Fe2NaGe2 in I4/mmm | GGA-PBE | magnetic moment per formula unit: 3.18 μB
GaV2Ti2S8 in Imm2 | r²SCAN (remark: other calculations of this phase find no net moment) | total spin moment per formula unit: 4.91 μB
InZr7Hf2C8Sb in R3m | r²SCAN | net magnetic moment: 0.00 μB per formula unit
AlB2-type MnB2 in P6/mmm | r2SCAN+SOC | total spin moment: 0.00 μB/formula unit
Zn2La2O2Te2Se in I-4m2 | r²SCAN | total magnetic moment: 0.00 μB/formula unit
CeAgGe in P63mc | PBEsol+SOC (remark: other calculations of this phase find no net moment) | net magnetic moment: 0.94 μB per formula unit
MgTl2 in I4/mmm | r²SCAN | magnetic moment: 0.00 μB per formula unit
Sn16In31MnSe16 in P2 | r2SCAN+rVV10 (remark: the magnetic order is undecided) | magnetic moment per formula unit: 0.00 μB
WMg2Sr4TeO12 in P-1 | r2SCAN+rVV10 | net magnetic moment: 0.00 μB per formula unit
V3Hf10Ge in P6_3/mmc | GGA-PBE (remark: another spin order may be lower) | net moment: 0.94 μB/formula unit
Sn8IF31 in P4mm | optB86b-vdW | net moment: 0.00 μB/formula unit
Ir3ThB2 in P6/mmm | GGA-PBEsol | total spin moment: 0.00 μB/formula unit
Ir3NdB2 in P6/mmm | GGA-PBEsol (remark: other calculations of this phase find no net moment) | net magnetic moment: 3.34 μB/formula unit
BeZnGeO4 in Pnma | r²SCAN | magnetic moment: 0.00 μB/formula unit
PtCaN in Pmmm | r2SCAN+rVV10 | total magnetic moment per formula unit: 0.00 μB
CoMnSe2 in P-4m2 | rVV10 (remark: doubtful; other calculations of this phase find no net moment) | total magnetic moment: 1.46 μB/formula unit
AuNbTiMn in P4mm | HSE06 (remark: another spin order may be lower) | net magnetic moment: 2.9 μB per formula unit
Ni2Ca2CN in P4/mmm | r2SCAN+rVV10 | total magnetic moment per formula unit: 0.00 μB
SrPt3O4 in Pm-3n | r²SCAN | magnetic moment per formula unit: 0.00 μB
FeOF in Pmn2_1 | r2SCAN+U | magnetic moment: 0.00 μB per formula unit
ThCoGaH2 in P-6m2 | r2SCAN+rVV10 | net magnetic moment: 0.00 μB/formula unit
MoCuS2 in P2/c | r2SCAN+rVV10 | magnetic moment per formula unit: 0.00 μB
RuNi23O24 in C2/m | r2SCAN+U | magnetic moment: 2.00 μB/formula unit
AlSr2O2N in Pnma | HSE06 | total spin moment: 0.00 μB per formula unit
Ga3Cu5Cr2 in P2_1/m | r²SCAN | net moment: 0.00 μB/formula unit
K3MoI6 in Fm-3m | PW91 (remark: another spin order may be lower) | magnetic moment: 3.0 μB per formula unit
rock salt CsF | PBE0 | magnetic moment: 0.00 μB/formula unit
L12 Rh3Hf | r²SCAN | net moment per formula unit: 0.00 μB
VCrTa3C5 in R3m | GGA-PBE (remark: doubtful; another spin order may be lower) | total magnetic moment: 1.79 μB/formula unit
GeVTe3 in R-3 | LDA (remark: other calculations of this phase find no net moment) | total magnetic moment per formula unit: 2.00 μB
Pt5Co in Cmmm | LDA | net magnetic moment: 3.21 μB/formula unit
Be2GeS4 in Pmn2_1 | r²SCAN | magnetic moment: 0.00 μB per formula unit